{"formula": "Tl3YNp2Se6", "sg": "C2/m", "xc": "r2SCAN+rVV10", "E_hull [meV/atom]": 2, "atomization energy per atom [eV atom⁻¹]": 4.57, "volumetric mass density [g/cm³]": 7.72, "spin-orbit-corrected formation energy per atom [eV atom⁻¹]": -1.374}
{"formula": "Al3Au4CuCa2", "sg": "P-4m2", "xc": "r²SCAN", "formation energy [eV atom⁻¹]": -0.6}
{"formula": "AgPd3Mg4", "sg": "R-3m", "xc": "r²SCAN", "remark": "metallic, and in good metals electrons carry most of the heat", "Pugh ratio (K/G)": 2.99, "longitudinal elastic wave velocity (v_l) [km/s]": 4.51, "transverse elastic wave velocity v_t [km/s]": 2.17, "average sound velocity [km/s]": 2.44, "Debye temperature T_D [K]": 287, "theoretical minimum κ_L [W/(m·K)]": 0.77}
{"formula": "AuPt2Sr3", "sg": "Cmmm", "xc": "r²SCAN", "G [GPa]": 24.5, "elastic modulus (E) [GPa]": 64.0, "Poisson's ratio": 0.30, "volumetric mass density [g/cm³]": 9.23, "bulk modulus of elasticity [GPa]": 54.4, "universal anisotropic index": 0.02}
{"formula": "Pd2Ag2Al", "sg": "I4/mmm", "case": "(110) surface, 4.1 Å film", "xc": "PBEsol", "workfunction [eV]": 4.7}
{"formula": "CuIrAl4", "sg": "Pmmn", "case": "2 + 2 superlattice", "xc": "BEEF-vdW", "DOS within ~0.4 eV of E_F [states/eV per atom]": 0.415}
{"formula": "Pd3Sr2Si2", "sg": "C2/m", "xc": "r²SCAN", "G [GPa]": 28.9, "elastic modulus (E) [GPa]": 76.1, "Poisson's ratio": 0.32, "volumetric mass density [g/cm³]": 6.16, "bulk modulus of elasticity [GPa]": 69.4, "universal anisotropic index": 0.99}
{"formula": "FeGeSbO6", "sg": "P4_2nm", "xc": "r2SCAN+U", "electron effective mass m* [m_0]": 4.90}
{"formula": "In2SrS4", "sg": "Cccm", "case": "temp. 300 K", "xc": "r2SCAN+rVV10", "a-axis phonon thermal conductivity κ_ph [W/(m·K)]": 4.0, "LTC along the b-axis [W/(m·K)]": 2.0, "phonon thermal conductivity parallel to c [W/(m·K)]": 2.3}
{"formula": "Pm-3m BaMoO3(100) on Fm-3m Li3Sb(100), fit 2", "xc": "r2SCAN+rVV10", "remark": "this method failed a lab check: work of separation", "ideal work of separation [J/m2]": 1.63}
{"formula": "Ti2HfN4", "sg": "Cmcm", "xc": "HSE06 + SOC", "intrinsic Seebeck coefficient along the c axis at 300 K [μV K⁻¹]": 27, "intrinsic Seebeck coefficient along the c axis at 600 K [μV K⁻¹]": 44, "intrinsic Seebeck coefficient along the c axis at 900 K [μV K⁻¹]": 54}
{"formula": "InPdRhMn", "sg": "I-4m2", "xc": "r²SCAN", "principal component of the electric field gradient at the palladium site [×10²¹ V/m²]": 4.23, "quadrupole asymmetry parameter for palladium": 0.00, "magnitude of the Pd quadrupole coupling constant [MHz]": 67.6, "Pd NQR frequency ν_NQR (highest line) [MHz]": 20.3, "principal component of the electric field gradient at the indium site [×10²¹ V/m²]": -1.78, "quadrupole asymmetry parameter for indium": 0.00}
{"formula": "CuPt-ordered In2AsP", "xc": "r2SCAN and r2SCAN+rVV10", "electronic contribution to the dielectric constant": 11.1, "vibrational part of the static dielectric constant": 2.89, "refractive index": 3.33, "birefringence Δn": 0.021, "sub-gap reflectivity R": 0.289, "α_el [Å³ per formula unit]": 19.7}
{"formula": "ZrSr2GeO6", "sg": "Fm-3m", "xc": "GW (G0W0@r2SCAN)", "calculated E_g^dir [eV]": 6.62, "QP renormalization factor Z_VBM": 0.78, "Z(CBM)": 0.82, "calculated band gap including spin-orbit coupling [eV]": 6.59, "calculated lowest direct energy gap with spin–orbit effects [eV]": 6.59}
{"formula": "orthorhombic GaLiSe2", "xc": "r²SCAN", "remark": "signs depend on the cell's orientation", "ionic contribution to the electro-optic coefficient r33 [pm/V]": 0.37, "ionic contribution to the electro-optic coefficient r23 [pm/V]": -0.09, "ionic contribution to the electro-optic coefficient r51 [pm/V]": -0.15, "ionic contribution to the electro-optic coefficient r42 [pm/V]": -0.07, "ionic contribution to the electro-optic coefficient r13 [pm/V]": -0.17}
{"formula": "Cs2EuP4O12", "sg": "I-4", "xc": "r²SCAN", "magnitude of the Eu quadrupole coupling constant [MHz]": 122, "Eu NQR frequency ν_NQR (highest line) [MHz]": 36.5, "principal component of the electric field gradient at the phosphorus site [×10²¹ V/m²]": -8.30, "quadrupole asymmetry parameter for phosphorus": 0.57}